Calculated properties

WNbO$_{2}$Cl$_{4}$ [P$\bar{1}$] by r²SCAN+rVV10 → cell volume V 311.5 Å³, number of atoms in the cell 16
Al$_{3}$Cu$_{6}$PdLa$_{2}$ [P2/m] by r2SCAN → volume of the unit cell (Z = 1) 200.9 Å³
Hg$_{3}$Cs$_{2}$I$_{8}$ [Cm] by r²SCAN+rVV10 → volume of the unit cell 1160 Å³, number of atoms in the cell 26
MoWNbS$_{6}$ [P3m1] by rev-vdW-DF2 → unit-cell volume 165.1 Å³, number of atoms in the cell 9, volume per atom 18.35 Å³
Na2AgAuTe2 [P-6m2] by MACE-MPA-0 (machine-learned potential) → unit cell volume 165.7 Å³, number of formula units Z 1
CdSbCl [P21/m] by optB88-vdW → cell volume V (6 atoms) 181.2 Å³
GeSiCSn [Pmm2] by PBE+D3 → volume of the conventional unit cell 73.69 Å³, number of atoms in the cell 4
Ir$_{2}$MoCd [P4/mmm] by r2SCAN → unit-cell volume (4 atoms) 62.57 Å³, volume per atom 15.64 Å³
BaB$_{2}$ZrO$_{6}$ [R$\bar{3}$] by HSE06 → cell volume (hexagonal axes, 30 atoms) 395.6 Å³
Al$_{15}$Ta$_{2}$Ti$_{3}$ [Fmmm] by PBE → volume of the unit cell (80 atoms) 1275 Å³
GeC$_{3}$ [Imm2] by PET-OMat-S (machine-learned potential) → volume of the conventional unit cell (16 atoms) 139.7 Å³, volume per atom 8.730 Å³
Al$_{2}$In$_{3}$P$_{2}$As$_{3}$ [R3m] by MACE-MPA-0 (machine-learned potential) → cell volume V (hexagonal axes) 773.6 Å³, number of formula units Z 3